r²SCAN predicts that trigonal YInTeO$_{6}$ (space group P$\bar{3}$1c, trigonal) (at 300 K) has a lattice thermal conductivity within one 100 nm grain (a) of 5.7 W/(m K), a lattice thermal conductivity within one 100 nm grain (b) of 5.7 W/(m K) and a lattice thermal conductivity within one 100 nm grain (c) of 4.5 W/(m K).

r²SCAN predicts that monoclinic Ti$_{2}$Pd$_{4}$In$_{3}$ (space group C2/m, monoclinic) has an elastic constant (C46) of -13.9 GPa.

r2SCAN+rVV10 with HSE06 band edges predicts that a cubic YPt$_{3}$(100) contact on monoclinic Y$_{2}$Si$_{2}$O$_{7}$(110) (remark: this method failed a lab check: a barrier's change between two metals on one substrate) has an electron barrier of 2.08 eV and a hole barrier of 4.53 eV.

r²SCAN predicts that tetragonal VMo$_{5}$B$_{4}$ (space group P4/m, tetragonal) has a formation energy of -0.5 eV per atom.

r²SCAN gives monoclinic Mg$_{2}$Nb$_{2}$O$_{7}$ (space group C2/m, monoclinic) an electronic permittivity of 3.51, a lowest optical vibration at Γ of 5 cm⁻¹ and a highest vibration at Γ, with the longitudinal shift of 1011 cm⁻¹.

HSE06 predicts that monoclinic Rb$_{4}$RuO$_{4}$ (space group C2/m, monoclinic) has a lattice constant a of 9.761 Å, a lattice constant b of 6.499 Å, a lattice constant c of 6.448 Å, a density of 4.320 g/cm³, a mean distance to the nearest neighbour of 2.290 Å and a β of the conventional cell of 107.7 °.

BEEF-vdW gives orthorhombic CaSnO$_{2}$ (space group Pmmn, orthorhombic) a formation energy of -2.1 eV per atom.

HSE06 gives triclinic K$_{2}$Mo$_{2}$O$_{7}$ (space group P$\bar{1}$, triclinic) (remark: of the electrons alone, at long wavelengths) a refractive index of 1.70 and a birefringence of 0.183.

r²SCAN predicts that monoclinic IrZnB (space group P2$_{1}$/m, monoclinic) has a plasma frequency of 3.87 eV, a rms Fermi velocity of 4.65 ×10⁵ m/s, a resistivity times mean free path of 16.8 ×10⁻¹⁶ Ω m², a lowest plasma frequency of 2.77 eV, a highest plasma frequency of 4.49 eV and a resistivity times mean free path along best axis of 13.4 ×10⁻¹⁶ Ω m².

HSE06 predicts that trigonal Li$_{3}$TbBi$_{2}$ (space group P$\bar{3}$m1, trigonal) has a undoped conductivity over relaxation time (300 K) of 1.3 ×10¹⁸ per Ω m s, a undoped conductivity over relaxation time (600 K) of 4.3 ×10¹⁸ per Ω m s and a undoped conductivity over relaxation time (900 K) of 8.2 ×10¹⁸ per Ω m s.

r²SCAN predicts that Y2MnS4 (space group Fd-3m) (at 300 K) has a frequency below which heat is carried in 100 nm grains (50%) of 59 cm-1 and a frequency below which heat is carried in 100 nm grains (90%) of 158 cm-1.

r2SCAN with HSE06 band edges predicts that selenium replacing bromine in rhombohedral K$_{3}$B$_{6}$O$_{10}$Br (space group R3m, rhombohedral) has a transition level above valence band (+1/0) of 0.75 eV, a transition level below conduction band (+1/0) of 5.91 eV, a transition level above valence band (0/-1) of 3.35 eV and a transition level below conduction band (0/-1) of 3.30 eV.

BEEF-vdW gives rhombohedral Au$_{3}$TaS$_{3}$Te (space group R3m, rhombohedral) (remark: without LO-TO splitting) a highest zone-center phonon of 371 cm⁻¹.

r²SCAN gives tetragonal BaIrSi$_{3}$ (space group I4mm, tetragonal) a bulk modulus of 105 GPa.

HSE06 predicts that orthorhombic SbOF$_{3}$ (space group Cmcm, orthorhombic) has a theoretical least direct gap of 3.66 eV, a theoretical band gap with spin-orbit coupling of 3.64 eV and a theoretical least direct gap with spin-orbit coupling of 3.67 eV.

r2SCAN+rVV10 shifted to the HSE06 gap predicts that AgMg3Cl8 (space group C2/m) has a refractive index at long wavelengths of 2.02, an electronic permittivity of 4.07, a refractive index at 589 nm of 1.42, a birefringence at long wavelengths of 0.318, a birefringence at 589 nm of 0.299 and an onset of direct absorption at 1 per μm of 1.44 eV.